Q: What does LDA give for triclinic CsAsH (space group P-1)?
A: The unit cell volume (Z = 2) is 153.0 Å³ and the volume per atom is 25.50 Å³.

Q: What does HSE06 give for monoclinic WO2?
A: The volume of the unit cell (Z = 4) is 132.0 Å³.

Q: What does r2SCAN give for cubic CdMg2H6 (space group Fm-3m)?
A: The unit cell volume is 335.2 Å³, the number of formula units Z is 4 and the volume per atom is 9.310 Å³.

Q: What does LAK give for monoclinic WZnO4 (space group P2/c)?
A: The unit cell volume is 134.8 Å³ and the number of formula units Z is 2.

Q: What does PET-OMat-S (machine-learned potential) give for monoclinic Ni6PtCo2Fe3 (space group Pm)?
A: The unit-cell volume (Z = 1) is 138.0 Å³.

Q: What does PBEsol give for orthorhombic Pd5CoGeSi2 (space group Amm2)?
A: The conventional cell volume (18 atoms) is 246.6 Å³ and the volume per atom is 13.70 Å³.

Q: What does PBE give for monoclinic AlScYN3 (space group Pm)?
A: The volume of the unit cell (12 atoms) is 141.3 Å³ and the volume per atom is 11.77 Å³.

Q: What does rigid-ion Morse (force field) give for trigonal ZnCa2O3 (space group P-3m1)?
A: The unit-cell volume is 72.31 Å³, the number of formula units Z is 1 and the volume per atom is 12.05 Å³.

Task: estimate the r2SCAN result for cubic Pt2Nb3N (space group P4_132).
Answer: unit cell volume (Z = 4) 347.0 Å³

Q: What does r2SCAN give for hexagonal Ti2Hf3Sc (space group P-62m)?
A: The cell volume V (Z = 1) is 125.6 Å³.

Q: What does HSE06 give for hexagonal RaS (space group P6_3/mmc)?
A: The cell volume is 141.0 Å³ and the number of atoms in the cell is 4.

Task: estimate the PBEsol result for monoclinic Al2NbScSb2 (space group Pm).
Answer: volume of the conventional unit cell (Z = 1) 115.8 Å³